| Compound | Space group | Case | experiment | Method | Remark | Result |
|---|---|---|---|---|---|---|
| amorphous As34Ge26Se40 | - | - | - | r2SCAN+rVV10 | a learned potential made the glass | ρ 4.581 g/cm³; elastic modulus 24.660 GPa; mean coordination number ⟨r⟩ 2.850; average bond length 2.437 Å; E_form -0.063 eV per atom |
| La4Rh3 | I-43d | - | - | r²SCAN | - | mass density 7.90 g/cm³; atomisation energy per atom 5.31 eV per atom; electronic DOS g(EF) 0.73 per eV per atom |
| TaMo2O6 | P42/mnm | - | - | r²SCAN | - | mass density 7.50 g/cm³; decomposition energy ΔEd (compound minus competing phases) 56 meV atom⁻¹; atomisation energy per atom 6.41 eV per atom |
| Mg2RuCl6 | C2/m | - | - | r2SCAN+rVV10 | - | mass density 3.15 g/cm³; atomisation energy per atom 3.69 eV per atom |
| Sr3Rh2Sn7 | Cmmm | - | - | r²SCAN | - | mass density 6.77 g/cm³; decomposition energy ΔEd (compound minus competing phases) 39 meV atom⁻¹; atomisation energy per atom 3.85 eV per atom; electronic DOS g(EF) 0.51 per eV per atom |
| Tl3Ga5C6 | Pm | - | - | r²SCAN | - | mass density 7.843 g/cm³; mean NN distance 2.062 Å; lattice parameter a 6.431 Å; lattice constant b 3.449 Å; lattice parameter c 10.21 Å; cell angle beta (conventional cell) 104.8 deg |
| B2 NpTe | - | - | - | r2SCAN+rVV10 | - | mass density 10.8 g/cm³ |
| MnFe | Cmmm | - | - | r²SCAN | - | mass density 7.31 g/cm³; atomisation energy per atom 3.90 eV per atom; electronic DOS g(EF) 0.407 per eV per atom |
| Co3WN5 | P-1 | - | - | r²SCAN | - | mass density 6.18 g/cm³; decomposition energy ΔEd (compound minus competing phases) 172 meV atom⁻¹; atomisation energy per atom 5.11 eV per atom; electronic DOS g(EF) 0.41 per eV per atom |
| Ir2HfIn | I4/mmm | - | - | r²SCAN | - | mass density 16.70 g/cm³; decomposition energy ΔEd (compound minus competing phases) -12 meV atom⁻¹; atomisation energy per atom 6.51 eV per atom; electronic DOS g(EF) 0.21 per eV per atom |
| Ca2Au2AsP | C2/m | - | - | GGA-PBEsol | - | mass density 7.638 g/cm³; mean NN distance 2.671 Å; lattice parameter a 17.36 Å; lattice constant b 4.309 Å; lattice parameter c 7.461 Å; cell angle beta (conventional cell) 115.4 deg |
| YHf2Re6 | I41/amd | - | - | r²SCAN | - | mass density 16.40 g/cm³; decomposition energy ΔEd (compound minus competing phases) 62 meV atom⁻¹; atomisation energy per atom 7.21 eV per atom; electronic DOS g(EF) 0.97 per eV per atom |
| Na2Zn9Al8 | R-3m | - | - | r²SCAN | - | mass density 4.49 g/cm³; decomposition energy ΔEd (compound minus competing phases) 45 meV atom⁻¹; atomisation energy per atom 2.34 eV per atom; electronic DOS g(EF) 0.28 per eV per atom |
| Ag2SbO4 | P4122 | - | - | r²SCAN | - | mass density 6.78 g/cm³ |
| amorphous B32Fe68 | - | - | - | r²SCAN | a learned potential made the glass | ρ 7.109 g/cm³; mean coordination number ⟨r⟩ 11.865; average bond length 2.395 Å; E_form -0.027 eV per atom |
| amorphous Al0.4Hf0.3Si0.3O1.8 | - | - | - | r2SCAN+rVV10 | a learned potential made the glass | ρ 4.90 g/cm³ |
| Cu2Zn3O4 | Pc | - | - | r²SCAN | - | mass density 6.01 g/cm³; decomposition energy ΔEd (compound minus competing phases) 40 meV atom⁻¹; atomisation energy per atom 3.84 eV per atom; electronic DOS g(EF) 0.01 per eV per atom |
| amorphous Ge27Te73 | - | - | - | r2SCAN+rVV10 | a learned potential made the glass | ρ 5.368 g/cm³; elastic modulus 19.233 GPa; mean coordination number ⟨r⟩ 2.627; average bond length 2.692 Å; E_form 0.072 eV per atom |
| La4Ga3Ge | Pmm2 | - | - | r²SCAN | - | mass density 6.24 g/cm³; decomposition energy ΔEd (compound minus competing phases) 15 meV atom⁻¹; atomisation energy per atom 4.29 eV per atom; electronic DOS g(EF) 0.62 per eV per atom |
| InRuO4 | P21/c | - | - | r²SCAN | - | mass density 6.61 g/cm³; decomposition energy ΔEd (compound minus competing phases) 5 meV atom⁻¹; atomisation energy per atom 4.71 eV per atom |
| Li4Al3H3 | R-3m | spin-unpolarized | - | r2SCAN+rVV10 | - | mass density 1.63 g/cm³; atomisation energy per atom 2.74 eV per atom; electronic DOS g(EF) 0.169 per eV per atom |
| HfZr2Pt3Sn3 | Amm2 | - | - | r²SCAN | - | mass density 12.12 g/cm³; mean NN distance 2.730 Å; lattice parameter a 4.050 Å; lattice constant b 12.29 Å; lattice parameter c 7.164 Å; mean Sn-site bond distance (CN = 4) 2.713 Å |
| Zn2Al2N2SO | Pm | - | - | GGA-PBEsol | - | mass density 4.215 g/cm³; mean NN distance 1.933 Å; lattice parameter a 5.466 Å; lattice constant b 3.239 Å; lattice parameter c 5.806 Å; cell angle beta (conventional cell) 91.96 deg |
| B1 NbC | - | - | density 7.82 g/cm³ (cubic, theoretical (fully dense)) | GGA-PBEsol | - | mass density 7.91 g/cm³; decomposition energy ΔEd (compound minus competing phases) 12 meV atom⁻¹; electronic DOS g(EF) 0.36 per eV per atom |